Simulation summary

MgIr2Sn2 (space group P-3m1) by r2SCAN meta-GGA → unit cell volume 94.01 Å³, number of formula units Z 1
TlCr3F10 (space group #225) by PBE+U → unit cell volume 1298 Å³, number of atoms in the cell 112
bismuth niobate (space group #13) by r2SCAN meta-GGA → unit cell volume 158.6 Å³, number of atoms in the cell 12
GeSb2Se2Te2 (space group R-3m) by optPBE-vdW → unit cell volume (hexagonal axes, Z = 3) 598.6 Å³